Fr$_2$PbF$_4$ (I4/mmm) / r²SCAN / mean Bader atomic volume of francium 41.9 Å³ / mean Bader atomic volume of lead 20.6 Å³ / mean Bader atomic volume of fluorine 17.9 Å³
In$_3$GaP$_2$Sb$_2$ (R3m) / HSE (remark: doubtful: it includes the strain energy of another functional's geometry) / E$_{form}$ -0.25 eV per atom
Ag$_3$Al$_7$ (P-1) / r²SCAN / average volume per atom 16.3 Å³ per atom
La$_7$Ru$_2$Ge$_2$ (Imm2) / r²SCAN / mean Bader atomic volume of lanthanum 25.9 Å³ / mean Bader atomic volume of ruthenium 31.8 Å³ / mean Bader atomic volume of germanium 34.4 Å³
CaMg$_2$Sb$_2$O$_8$ (P-3) / MACE-MPA-0 (machine-learned potential) (remark: without LO-TO splitting) / ω$_{max}$(Γ) 897 1/cm
Cu$_4$ZnGe (Cmcm) / r²SCAN / intraband plasma frequency 6.73 eV / root-mean-square Fermi velocity 8.43 ×10⁵ m/s / λ × ρ$_0$ 9.79 ×10⁻¹⁶ Ω m² / lowest free-carrier plasma energy 5.49 eV / max. plasma freq. 7.48 eV / product of resistivity and electron mean free path along the most favourable axis 8.23 ×10⁻¹⁶ Ω m²
HfPd$_6$Au$_2$ (P4$_2$/mnm) / r²SCAN / intraband plasma frequency 4.64 eV / root-mean-square Fermi velocity 6.08 ×10⁵ m/s / λ × ρ$_0$ 14.9 ×10⁻¹⁶ Ω m² / lowest free-carrier plasma energy 3.68 eV / max. plasma freq. 5.06 eV / product of resistivity and electron mean free path along the most favourable axis 13.1 ×10⁻¹⁶ Ω m²
CrSeS (P2$_1$/m) / r2SCAN+rVV10 / Cr 3d projected DOS at the Fermi level (states/eV per Cr atom) 0.57 / Se 4p projected DOS at the Fermi level (states/eV per Se atom) 0.49 / S 3p projected DOS at the Fermi level (states/eV per S atom) 0.39
Rb$_2$Pt$_3$S$_4$ (Fmmm), nitrogen incorporated on the sulfur sublattice, in the growth that favours it most / r2SCAN+rVV10 with HSE06 band edges / E$_{form}$ (E$_F$ at midgap) 3.02 eV
Y$_3$VO$_5$(OH)$_3$ (P2$_1$/m) / r2SCAN+U / net spin moment 0.07 μB/atom
ZrTiPd2Si4 (P4mm) / HSE / mean density of states in a window of roughly ±0.2 eV centred on E$_F$ 0.387 states/eV per atom
Ca$_2$MgTe$_3$ (Immm) / r²SCAN / largest normal-mode wavenumber at the simulation cell's Brillouin-zone center 240.0 1/cm
ZrMnNiSi$_2$ (I-4m2) / r²SCAN / absorption cross section per particle volume (C$_{abs}$/V) for a small sphere immersed in water, 400 to 700 nm 14 μm²/μm³ / absorption cross section per particle volume (C$_{abs}$/V) for a small sphere immersed in water, 700 to 1350 nm 5.0 μm²/μm³
SmAsTe (Pnma) / r2SCAN+rVV10 shifted to the HSE06 gap / refractive index along the a axis at 589 nm 4.46 / n$_b$(589 nm) 4.67 / refractive index for 589 nm light polarised parallel to the c-axis 3.60
SrCaCuO2Br2 (I4mm) / HSE / theoretical minimum direct energy gap 3.42 eV
orthorhombic dicalcium silicide, lithium interstitial / r2SCAN with HSE06 band edges / ε(0/+1) − E$_v$ 0.70 eV / E$_c$ − ε(0/+1) 0.01 eV
Ca3Au4Sn4 (Immm) / r²SCAN / average volume per atom 24.0 Å³ per atom
Zr$_3$Rh$_2$Cu (P4/mmm) / r²SCAN / reflectance (λ = 450 nm) 30 % / reflectance (λ = 550 nm) 53 % / reflectance (λ = 633 nm) 65 % / reflectance (λ = 650 nm) 65 %
Zr$_4$NiSi (I422) / MACE-MPA-0 (machine-learned potential) / bulk modulus K 113 GPa
BaAl2O4 (P6322), +0.75% uniaxial strain along [1-100] / PET-MAD-S 1.6+D3(BJ) (machine-learned potential) / lowest ω$_{opt}$(Γ) (< 0 if imaginary) 68.59 1/cm
Li$_2$PbSnS$_2$Se$_2$ (C2), arsenic incorporated on the sulfur sublattice, 1 in 8 / r²SCAN / total spin magnetic moment of the cell 1 Bohr magnetons / maximum spin magnetic moment on a single atom 0.398 Bohr magnetons
RhTeCl (C2/m) / r2SCAN with spin–orbit coupling (remark: The undoped crystal's own electrons and holes change the coefficient by 10 μV/K or more up to 10¹⁸ per cm³ at 600 K and up to 10¹⁹ at 900 K, and the second set's often at heavier doping and lower temperature too. Those values, of which some even have their sign reversed, hang on the gap, and on giving electrons and holes the same relaxation time. r2SCAN usually makes a gap too narrow. HSE06 gives these bands a gap of 1.63 eV) / intrinsic thermopower at 600 K with a scattering rate proportional to the density of states -466 μV/K / intrinsic thermopower at 900 K with a scattering rate proportional to the density of states -297 μV/K
CrFe5Al2 (I4/mmm), -1.2% uniaxial strain along [001] / PET-OMat-S (machine-learned potential) / E(ε) − E(0) 0.909 meV atom⁻¹ / σ (uniaxial, tension positive) -2.202 GPa
ordered MgSe$_{0.2}$S$_{0.8}$ (I4/mmm), lithium incorporated on the magnesium sublattice, site 2a at 0 0 0, in the growth that favours it most / r2SCAN with HSE06 band edges (remark: further charges may be stable) / E$_{form}$ (E$_F$ at midgap) -0.27 eV